monoclinic RhSnTe (P2_1/c, No. 14), biaxially strained by +3% in the (010) plane by GLLB-SC -> calculated Eg 0.16 eV
wurtzite CdS (P63mc), on the r2SCAN+rVV10 structure by r²SCAN+rVV10's gap plus its shift to 300 K, by r²SCAN's harmonic phonons, and in part a learned potential's expansion of a structure that it relaxed and DFT didn't -> calculated Eg 1.40 eV; vs experiment: band gap 2.4 eV (295 K)